Simulation summary

Formula	Symmetry	Method	Result
PtV2Te3	Pmmn	r2SCAN+rVV10	unit cell volume (12 atoms) 315.2 Å³
CSn$_3$Ta	Pm$\bar{3}$m, #221	HSE06	unit cell volume 98.00 Å³; number of atoms in the cell 5
P$_5$Ti$_4$	I4/m, #87	GGA-PBEsol	unit-cell volume (18 atoms) 288.1 Å³; volume per atom 16.01 Å³
Rb4Fe3ZnF12	R-3m	PBE+U	unit-cell volume (hexagonal axes, 60 atoms) 963.0 Å³
AsCdP	P3m1, #156	GGA-PBEsol	cell volume 58.94 Å³; number of formula units Z 1
MnGa	Pm-3m	r²SCAN	unit cell volume (2 atoms) 28.48 Å³
O$_4$PbPd$_2$	I4$_1$/a, #88	GGA-PBE	volume of the conventional unit cell (28 atoms) 360.6 Å³
Mg4Ru5P2	Pbam	r²SCAN	volume of the conventional unit cell (22 atoms) 327.6 Å³